We ran vdW-DF3-opt2 on Pb3Sn3Se5S (Cm) and found that its unit cell volume is 658.3 Å³ and its number of atoms in the cell is 24. When C10H8As3O6V (C2) is calculated with rVV10, the unit cell volume (Z = 2) is 728.1 Å³. When Y2SbSe (C2/m) is calculated with PET-OMat-S (machine-learned potential), the unit cell volume (8 atoms) is 215.7 Å³. When Sc4CSe3 (I4/mmm) is calculated with PET-OMat-S (machine-learned potential), the unit cell volume is 304.0 Å³ and the number of atoms in the cell is 16. When Mo31Rh5Al4 (P4/nmm) is calculated with r²SCAN, the unit cell volume (Z = 2) is 1215 Å³. When K2CaCdSb2 (P-4m2) is calculated with PET-OMat-S (machine-learned potential), the unit cell volume (Z = 1) is 213.0 Å³. When La2MnPt4Sn3 (P-4m2) is calculated with r²SCAN, the unit cell volume (10 atoms) is 221.8 Å³. We ran r2SCAN+rVV10 on Tl2Sb4O9 (P3) and found that its unit cell volume (15 atoms) is 273.6 Å³.